Computed values

r²SCAN+rVV10 with HSE06 band edges predicts that Na on Sr's site in rock-salt SrS (space group Fm-3m) (remark: further charges may be stable) has an acceptor ionization energy (0/-) of 0.51 eV and a (0/-) level's depth below the conduction band minimum of 2.94 eV.